Al4 Mn2 Ni1 Pd1 (space group Pmmm), SL with (m, n) = (2, 2) by MACE-MPA-0 (machine-learned potential) → volume 13.1 Å³/atom
Al20Si4P15 (space group Pmma) by DFT (r2SCAN) → volume 20.2 Å³/atom